First-principles data

* B4HfN4Sn7 in #8: r²SCAN volume 17 Å³/atom
* KZnMoF6 in Imma: r²SCAN+U volume 17 Å³/atom